r²SCAN gives CsCdScTe3 (Cmcm) a volume of 36 Å³ per atom.

r²SCAN predicts that LaNi2Sn2 (I4/mmm) (no spin) has a volume of 20 Å³ per atom.